Calculated properties

Calculations on InSnSe (R-3m) (orbitals: In Se Sn) with r2SCAN+rVV10 yield a share of In s in the states at a free layer's Fermi level of 16 %, a share of In p in the states at a free layer's Fermi level of 6 %, a share of Se s in the states at a free layer's Fermi level of 4 %, a share of Se p in the states at a free layer's Fermi level of 12 %, a share of Sn s in the states at a free layer's Fermi level of 0.00 % and a share of Sn p in the states at a free layer's Fermi level of 60 %.